AuZn₂Al₆ (P-62m, no. 189) by hybrid DFT (HSE06) => unit cell volume 150.7 Å³, number of atoms in the cell 9
Ba₃P₁₄ (C2, no. 5) by r²SCAN+rVV10 => unit cell volume (34 atoms) 880.3 Å³
zinc-blende ZnTe by PET-OMat-S (machine-learned potential) => unit cell volume (8 atoms) 236.3 Å³, volume per atom 29.54 Å³
WMo₆ (C2/m, no. 12) by DFT (PBEsol) => unit cell volume 215.6 Å³, number of formula units Z 2, volume per atom 15.40 Å³
La5CSb3 (P63/mcm) by DFT (r2SCAN) => unit cell volume 534.4 Å³, number of formula units Z 2
Li₂KInF₆ (Fm-3m, no. 225) by PET-MAD-S 1.6 (machine-learned potential) => unit cell volume 721.4 Å³, number of atoms in the cell 40
Na₆SrBr₈ (Fm-3m, no. 225) by r²SCAN+rVV10 => unit cell volume (60 atoms) 1680 Å³
VSnSSe₃ (Cm, no. 8) by r²SCAN+rVV10 => unit cell volume (Z = 2) 276.2 Å³, volume per atom 23.02 Å³
AgAlCr₄Se₈ (F-43m, no. 216) by DFT (r2SCAN) => unit cell volume 1204 Å³, number of formula units Z 4
YNi₄ZnSn₂ (R-3m, no. 166) by SevenNet-0 (machine-learned potential) => unit cell volume (hexagonal axes, Z = 3) 384.6 Å³
LiPt₂CuO₆ (R32, no. 155) by AM05 (remark: doubtful) => unit cell volume (hexagonal axes) 305.2 Å³, number of atoms in the cell 30
InGa₂AlAs₄ (I-42m, no. 121) by r²SCAN+rVV10 => unit cell volume 381.6 Å³, number of formula units Z 2, volume per atom 23.85 Å³